Simulation summary

Pt₄Co₄Ge (I4/mmm)
functional: DFT (LDA)
volume of the conventional unit cell: 227.1 Å³
number of formula units Z: 2
volume per atom: 12.62 Å³